Computed values

Compound  Space group  Method  Static refractive index n(0)  High-frequency dielectric constant ε_∞  Real part of the complex refractive index at 589 nm  Δn(λ → ∞)  Optical anisotropy Δn (589 nm)  Abbe value
ordered Rb0.5K0.375Li0.125Br  R-3m, #166  r2SCAN+rVV10 shifted to the HSE06 gap  1.63  2.65  1.65  0.002  0.002  37